When In₄Sb₃Se in I4̄2m is calculated with r2SCAN+rVV10, the cell volume (Z = 2) is 551.4 Å³.

We ran r2SCAN+rVV10 on CoO₂H in Fdd2 and found that its volume of the unit cell is 431.4 Å³ and its number of atoms in the cell is 64.

We ran LDA on CaSrNBr in R3̄m and found that its conventional cell volume (hexagonal axes, 24 atoms) is 503.2 Å³.

When TaO₅As in P4₁2₁2 is calculated with r²SCAN, the unit-cell volume is 436.5 Å³ and the number of atoms in the cell is 28.

When Ti₃Si₄C₇ in R3m is calculated with HSE12s+SOC, the unit-cell volume (hexagonal axes, 42 atoms) is 476.1 Å³ and the volume per atom is 11.34 Å³.

When CdPb₃SeTe₃ in Cm is calculated with r²SCAN, the unit cell volume is 515.9 Å³ and the number of atoms in the cell is 16.

When Pd5Sn in R32 is calculated with TM, the conventional cell volume (hexagonal axes) is 277.3 Å³ and the number of formula units Z is 3.

We ran MACE-MPA-0 (machine-learned potential) on Ni₂Zr₂Ge₃Si in Pm and found that its cell volume is 126.4 Å³, its number of formula units Z is 1 and its volume per atom is 15.81 Å³.